DFT results

[PBEsol] TlCoF6 (R-3): volume of the unit cell (hexagonal axes, 24 atoms) = 331.3 Å³
[r²SCAN] Cu2SnSe2Te (Imm2): volume of the unit cell (Z = 2) = 299.5 Å³
[TM] Hf2MoPt (Fm-3m): unit-cell volume (Z = 4) = 279.8 Å³
[r²SCAN] SbB4As3O16 (I-4): cell volume = 568.8 Å³, number of atoms in the cell = 48
[PET-OMat-S (machine-learned potential)] thallium gallium telluride (TlGaTe2) (R-3m): volume of the unit cell (hexagonal axes, Z = 3) = 364.7 Å³
[GFN1-xTB (tight binding)] Ge3Sn (P-6m2): cell volume = 210.8 Å³, number of atoms in the cell = 8, volume per atom = 26.35 Å³
[r²SCAN] YTaN2O (P3_221): unit cell volume = 187.6 Å³, number of atoms in the cell = 15
[r2SCAN+rVV10] Cs2Cu2AuBr6 (C2/m): unit-cell volume (22 atoms) = 686.0 Å³
[r²SCAN] CoIr3 (Pm-3m): volume of the unit cell = 54.16 Å³, number of atoms in the cell = 4
[r2SCAN+U] Fe3O5 (P2_1/c): cell volume V (Z = 4) = 399.7 Å³
[HSE06] YNaSTe (R3m): conventional cell volume (hexagonal axes) = 333.7 Å³, number of formula units Z = 3
[rev-vdW-DF2] dicalcium nitride (Ca2N) (R-3m): unit-cell volume (hexagonal axes) = 209.8 Å³, number of formula units Z = 3
[r2SCAN+U+rVV10] BiTiSiO5 (P-1): cell volume = 441.6 Å³, number of formula units Z = 4
[r²SCAN] Ag8In2Ga (C2/m): unit cell volume = 396.0 Å³, number of formula units Z = 2
[r2SCANh] AgBi8Sc7(BO3)16 (P1): volume of the conventional unit cell = 914.4 Å³, number of atoms in the cell = 80
[r2SCAN+rVV10] CuAgGe4N6 (Amm2): unit-cell volume (Z = 4) = 593.9 Å³, volume per atom = 12.37 Å³